Calculated properties

IrW, thin film exposing the (110) face, ~8 Å thick, outermost Ir replaced by Al by PBEsol => density of states within about 0.2 eV of the Fermi energy 0.734 states/eV per atom
BiAuEuSr (F-43m) by r2SCAN+rVV10 => V/N 29.9 Å³ per atom
orthorhombic Hf2SSeTe2 (Pmm2), at p = 0.5 GPa by BEEF-vdW => V/N 29.2 Å³ per atom
ZnIrLa (Pnma), 193Ir Mössbauer spectrum by r²SCAN => δ<sub>IS</sub> (Ir, rel. to Ir metal) 1.66 mm/s
CsDyMo2O8 (P2/c) by r2SCAN shifted to the HSE06 gap => principal refractive index at 589 nm (axis inclined 12° to c) 1.99, index of refraction along b at a wavelength of 589 nm 2.02, 589 nm refractive index along an indicatrix axis inclined at 15° to a 2.02
larsenite (ZnPbSiO<sub>4</sub>) by r²SCAN => average Bader volume of Pb 23.6 Å³, average Bader volume of Zn 10.7 Å³, average Bader volume of Si 2.8 Å³, average Bader volume of O 15.5 Å³
Ti<sub>3</sub>S<sub>3</sub>Se<sub>2</sub>Te (P3m1) by rev-vdW-DF2 => E<sub>form</sub> -1.23 eV per atom
NiLa<sub>3</sub>O<sub>4</sub> (P-3m1) by r²SCAN (remark: the magnetic order is undecided) => largest local moment 0.24 Bohr magnetons, saturation magnetization 0.01 T, modulus of the electron spin polarization P(E<sub>F</sub>) 25 %, magnetic energy difference ΔE = E<sub>other</sub> − E<sub>FM</sub> (lowest-energy other order) 1 meV per magnetic atom